Computed values

r2SCAN+rVV10 with HSE06 band edges run on Ca5Sn2As6 [Pbam], As on Sn's site finished: (+/0) charge transition level above the VBM = 0.28 eV, (+/0) charge transition level below the CBM = 0.52 eV, (0/-) charge transition level above the VBM = 0.50 eV, (0/-) charge transition level below the CBM = 0.30 eV
HSE06 run on Li2MnSiSe4 [Pmn21] finished: theoretical min. direct gap = 3.33 eV
r2SCAN run on CuNbO3(010) slab [P21/c, No. 14], terminated by 2 O, with O beneath, from the bulk band edges finished: E_vac − E_VBM = 5.49 eV
r2SCAN+U run on Ni2Pd3O8 [C2/m] finished: TN = 31 K, magnetic ordering temperature in the mean-field approximation = 52 K, Curie–Weiss θ = -49 K, magnon bandwidth = 14 meV, maximum magnon velocity = 5.1 km s⁻¹, minimum magnon velocity v_min = 3.4 km s⁻¹
r2SCAN+rVV10 run on Cs4K3BaCl8 [R-3m] finished: cell volume per atom = 35.8 Å³ per atom
PBEsol+D3(BJ) run on H4SnNCl3 [R3, No. 146], using the H4SnNBr3 cell parameters finished: hole effective mass (harmonic mean over directions) = 0.419 m_e
r2SCAN+rVV10 with HSE06 band edges run on P2N6H10S [P21/c, No. 14], Si_{N}, site multiplicity 4, Wyckoff letter e, coordinates 0.01 0.56 0.24 finished: (+/-) charge transition level above the VBM = 2.80 eV, (+/-) charge transition level below the CBM = 2.85 eV
r2SCAN run on ordered ZnS0.8Se0.2 [R3m, No. 160] finished: electron effective mass m* = 0.18 m_e
r2SCAN with spin–orbit coupling run on HfTa2Fe3 [P4/mmm, No. 123] finished: magneto-crystalline anisotropy energy density K_MCA = 8.07 MJ/m³, magnetocrystalline anisotropy energy = 1.5 meV per magnetic atom, spin magnetisation = 0.17 T
HSE06 run on BaBiO3 (barium bismuthate) [R3, No. 146], Sn_{Bi} (site 2 of 2), 1-in-8 replacement finished: substitution energy E_sub = -2.02 eV
r2SCAN+rVV10 with HSE06 band edges run on γ-indium monoselenide [R3m, No. 160], H_{i} finished: (+/-) charge transition level above the VBM = 0.67 eV, (+/-) charge transition level below the CBM = 0.48 eV
r2SCAN run on BaCuTe2O7 [Ama2, No. 40] finished: average partial charge on barium by Bader partitioning = 1.68 e, average partial charge on copper by Bader partitioning = 1.24 e, average partial charge on tellurium by Bader partitioning = 2.87 e, average partial charge on oxygen by Bader partitioning = -1.24 e
r2SCAN run on V5N6 [P63/mcm, No. 193] finished: ΔHf = -1.17 eV atom⁻¹
r2SCAN run on Na3O(OH) [Ima2, No. 46] finished: m*h,a = 2.9 m_e, m*h,b = 5.0 m_e
HSE06 run on AgPb2PaS5 [Cmc21] finished: theoretical min. direct gap = 2.27 eV, theoretical band gap including spin-orbit coupling = 1.76 eV, theoretical smallest direct gap including spin–orbit coupling (SOC) = 1.94 eV
HSE06 with spin–orbit coupling run on Ca4ZnO5 [I4], electrons finished: thermopower at 300 K for a doping level of 1e+18 cm⁻³ = -381 uV/K, thermopower at 300 K for a doping level of 1e+19 cm⁻³ = -193 uV/K, thermopower at 300 K for a doping level of 1e+20 cm⁻³ = -59 uV/K
SOGGA run on Na2IrF6 (sodium hexafluoroiridate(IV)) [P-31m, No. 162], under 2.5 GPa pressure finished: average DOS within approximately ±0.2 eV of the Fermi level = 0.824 states/eV per atom, spin polarization near EF = -97.84 %, maximum atom-resolved spin moment = 0.692 Bohr magnetons
PBEsol run on SrZrF6 (strontium hexafluorozirconate) [R-3, No. 148] (remark: doubtful) finished: electron effective mass m* = 3.13 m_e
r2SCAN run on Na4WO5 [P-1] finished: energy above the ground-state hull = 0.0 meV per atom, E_coh per atom = 4.82 eV atom⁻¹, crystallographic density Dx = 4.99 g/cm3, formation energy per atom including spin-orbit coupling = -2.166 eV atom⁻¹
PBEsol run on TiAg3 [P63/mmc, No. 194], (0001) in-plane biaxial strain of -1% finished: lowest zone-centre optic mode frequency (negative when imaginary) = 76.49 cm-1
r2SCAN run on ZnSeO4 [Pnma] finished: bulk elastic modulus = 69 GPa
r2SCAN run on Tl2PbOsO6 [R-3] finished: density of states effective mass for electrons = 2.5 m_e, effective conduction band density of states (300 K) = 9.9e+19 per cm³, gap to the next-higher conduction band = 0.00 eV, hole effective mass = 0.38 m_e, hole density-of-states effective mass = 0.37 m_e, effective density of states for holes at T = 300 K = 5.8e+18 per cm³
r2SCAN run on Ag2SiO5 [P-1, No. 2] finished: net magnetic moment μ = 0.00 μ_B/atom
PBEsol run on Ta4C3 [R-3m, No. 166], using the Hf4C3 cell parameters finished: average DOS within approximately ±0.2 eV of the Fermi level = 0.283 states/eV per atom, Voigt–Reuss–Hill shear modulus = 122.6 GPa, E_Hill = 287.1 GPa, C11 = 353.6 GPa, C12 = 66.95 GPa, C13 = 51.39 GPa